Q: What does r²SCAN+U give for Al2Mo2O8(AsO4) (space group C2/c)?
A: The formation enthalpy is -2.12 eV/atom.

Task: estimate the HSE06 with spin-orbit coupling result for CsBi(CO3)2 (space group P2_1).
Answer: HSE06+SOC band gap 4.64 eV, spin splitting at the top of the valence band with the HSE06 hybrid functional 5 meV, HSE06 k-linear spin-splitting coefficient at the VBM 0.03 eV Å, Rashba character of the spin texture around the valence band maximum in HSE06 0.00 %, CB-edge spin splitting Δ_c from HSE06 543 meV and HSE06 linear spin-splitting constant α_CBM 1.78 eV Å